First-principles data

orthorhombic LuPdGa [Pnma] by r2SCAN -> net moment per formula unit 0.00 μB
tetragonal Rb$_{2}$TiH$_{5}$ [P4/mmm] by PBEsol (remark: another spin order may be lower) -> magnetic moment 1.00 μB/formula unit
monoclinic palladium selenite [P2$_{1}$/m] by HSE06+D3 -> total moment μ$_{tot}$ 0.00 μB per formula unit
cubic manganese diselenide [Pa-3] by LAK (remark: other calculations of this phase find no net moment) -> total magnetic moment 5.00 μB/formula unit
PtVSe3Te [C2/m] by LDA (remark: another spin order may be lower) -> total magnetic moment 1.23 μB/formula unit
tetragonal Rh$_{2}$CoPtAl$_{4}$ [P4/mmm] by r2SCAN (remark: another spin order may be lower) -> total magnetic moment 0.86 μB/formula unit
tetragonal CsAgF$_{3}$ [I4/mcm] by r2SCAN -> total spin moment 0.00 μB/formula unit
orthorhombic Sr$_{2}$Rh$_{2}$Fe [Immm] by r2SCAN (remark: not the ground state) -> total spin moment per formula unit 3.64 μB
cubic CrIr$_{3}$ [Pm-3m] by PBEsol -> magnetic moment 1.09 μB per formula unit
cubic BiRhS [P2$_{1}$3] by r2SCAN -> magnetic moment per formula unit 0.00 μB
tetragonal Rb$_{2}$KAgH$_{5}$ [I4/mcm] by r2SCAN -> net magnetic moment 0.00 μB per formula unit
trigonal Ca$_{8}$HfTi$_{7}$Te$_{8}$O$_{48}$ [P312] by HSEsol -> total magnetic moment per formula unit 0.00 μB
rhombohedral Hg$_{4}$ZnS$_{5}$ [R3m] by r2SCAN+rVV10 -> total spin moment 0.00 μB/formula unit
trigonal calcium magnesium nitride [P-3m1] by HSE06 -> total moment μ$_{tot}$ 0.00 μB per formula unit
inverse spinel cobalt ferrite [Imma] by r2SCAN+U -> net moment per formula unit 3.00 μB
tetragonal magnesium telluride [P4/nmm] by r2SCAN+rVV10 -> net magnetic moment 0.00 μB per formula unit